Computed values

With PBEsol+D3, we obtain for BaSrMgS2I2 in I4mm a cell volume (14 atoms) of 405.9 Å³ and a volume per atom of 28.99 Å³. With DFT-PBEsol, we obtain for Ca3SiO in Imma a volume of the conventional unit cell of 406.5 Å³ and a number of formula units Z of 4. With DFT-r2SCAN, we obtain for pyroxene-type BiGaO3 a cell volume of 278.4 Å³ and a number of atoms in the cell of 20. Calculations on W2AuAl in I4/mmm with DFT-PBEsol yield a volume of the conventional unit cell (Z = 2) of 124.6 Å³. Calculations on BiHgO2I in Pnma with r2SCAN+rVV10 yield a conventional cell volume of 447.2 Å³ and a number of formula units Z of 4. With DFT-PBE, we obtain for antiperovskite rubidium auride oxide a unit cell volume (Z = 1) of 181.1 Å³. With DFT-r2SCAN, we obtain for VFe4 in P4_2/m a unit cell volume (20 atoms) of 238.2 Å³ and a volume per atom of 11.91 Å³. Calculations on NbNi2Si2 in I4/mmm with DFT-r2SCAN yield a volume of the unit cell of 127.6 Å³, a number of atoms in the cell of 10 and a volume per atom of 12.76 Å³.